Calculated properties

Task: estimate the r2SCAN+U+rVV10 result for ordered MnBr$_{1.5}$Cl$_{0.5}$ in #12.
Answer: formation energy -1.3 eV/atom

Task: estimate the DFT (r2SCAN) result for the Ga$_{2}$AsP(001)–Pt interface.
Answer: interface energy -1.53 J/m²

Task: estimate the DFT (r2SCAN) result for the Mg-Rh-In-Sn compound Mg$_{2}$Rh$_{4}$InSn in #123.
Answer: states at the Fermi level per eV per atom of its element (Rh 4d) 0.24, states at the Fermi level per eV per atom of its element (In 5s) 0.032, states at the Fermi level per eV per atom of its element (In 5p) 0.13, states at the Fermi level per eV per atom of its element (Sn 5s) 0.025 and states at the Fermi level per eV per atom of its element (Sn 5p) 0.15

Task: estimate the DFT (r2SCAN) result for the Co-Pt compound CoPt$_{4}$ in #87.
Answer: interband ε2 (3 eV) 15 and interband ε2 (5 eV) 5.3

Task: estimate the DFT (r2SCAN) result for calcium platinum tin silicide (CaPt$_{2}$SnSi) in #129.
Answer: absorption of a small sphere in water (400 to 700 nm) 28 μm²/μm³ and absorption of a small sphere in water (700 to 1350 nm) 5.1 μm²/μm³

Task: estimate the EV93 result for Li2InAlSe2S2 in C2.
Answer: electron effective mass 0.43 m_e

Task: estimate the r2SCAN+rVV10 result for Ta$_{2}$SiO$_{7}$ in #3.
Answer: density 6.52 g/cm³, energy above competing phases 19 meV/atom and cohesive energy 7.23 eV/atom

Q: What does DFT (r2SCAN) give for the Zr-Au-Al compound ZrAuAl$_{2}$ in #63?
A: The elastic constant (C44) is 26.3 GPa, the elastic constant (C55) is 92.5 GPa and the elastic constant (C66) is 67.9 GPa.

Task: estimate the DFT (r2SCAN) result for the (01-15) surface of Lu2Rh3Ge in R-3m.
Answer: work function 3.9 eV

Task: estimate the r2SCAN with spin–orbit coupling result for francium sodium lead fluoride (FrNaPbF$_{6}$) in #149.
Answer: valence spin splitting 29 meV and conduction spin splitting 0.00 meV

Q: What does DFT-LDA give for NiSi in Pmmn (+1.5% shear strain between [010] and [100])?
A: The lowest optical phonon at the zone centre (negative if imaginary) is 179.9 cm⁻¹.

Task: estimate the DFT (r2SCAN) result for gallium selenide (Ga$_{2}$Se$_{5}$) in #12.
Answer: bulk modulus 15 GPa

Task: estimate the DFT (r2SCAN) result for Li$_{2}$ZnCl$_{2}$Br$_{2}$ in #65.
Answer: theoretical band gap 3.8 eV

Task: estimate the LDA (VWN) result for AlB2-type CrB$_{2}$.
Answer: magnetic moment 0.1 μB/atom

Task: estimate the DFT (r2SCAN) result for sodium niobium sulfide (NaNbS$_{2}$) in #187 (-2% biaxial strain in the (0001) plane).
Answer: hole mass (harmonic mean over directions) 0.695 m_e, energy relative to the unstrained cell 9.808 meV/atom and mean in-plane stress, positive in tension -4.500 GPa

Q: What does PET-OMat-S (machine-learned potential) give for cesium chromium vanadium chloride (CsCrVCl$_{6}$) in #149 (remark: without LO-TO splitting)?
A: The highest zone-center phonon is 300 cm-1.